Task: estimate the GGA-PBEsol result for AlGaLa2 [No. 63].
Answer: ΔEf -0.5 eV atom⁻¹

Task: estimate the r²SCAN result for Ba2MgPt4Sb3 [No. 115].
Answer: ΔEf -0.9 eV atom⁻¹

Q: What does GGA-PBEsol give for O6Si2Zr [No. 12]?
A: The ΔEf is -3.0 eV atom⁻¹.

Task: estimate the vdW-DF-cx result for α-FeP4.
Answer: ΔEf -0.5 eV atom⁻¹

Task: estimate the r²SCAN result for O16SrV4Y3 [No. 115].
Answer: ΔEf -3.1 eV atom⁻¹

Task: estimate the r²SCAN result for Ba2O7Ta2 [No. 74].
Answer: ΔEf -3.3 eV atom⁻¹

Q: What does PET-MAD-S 1.6 (machine-learned potential) give for ZrPdIn2 [P4/mmm]?
A: The ΔEf is -0.5 eV atom⁻¹.

Q: What does r²SCAN give for Mn4NbW [No. 164]?
A: The ΔEf is 0.0 eV atom⁻¹.

Task: estimate the r²SCAN result for PdRhSi2Sr [No. 119].
Answer: ΔEf -0.8 eV atom⁻¹

Q: What does r²SCAN give for AgEuO4Ti [No. 57]?
A: The ΔEf is -2.6 eV atom⁻¹.

Q: What does HSEsol give for In2Li2NbRh2Ta [No. 115]?
A: The ΔEf is -0.5 eV atom⁻¹.

Q: What does r²SCAN give for IrPdSr [No. 74]?
A: The ΔEf is -0.5 eV atom⁻¹.

Q: What does GGA-PBEsol give for Cd2O7Ta2 [No. 12]?
A: The ΔEf is -2.2 eV atom⁻¹.

Task: estimate the HSE result for Ti3HfCN3 [P4mm] (remark: doubtful: it includes the strain energy of another functional's geometry).
Answer: ΔEf -1.6 eV atom⁻¹

Task: estimate the MACE-MPA-0 (machine-learned potential) result for La6OSTe4 [No. 12].
Answer: ΔEf -1.8 eV atom⁻¹

Q: What does r²SCAN give for CoIr2 [No. 71]?
A: The ΔEf is 0.0 eV atom⁻¹.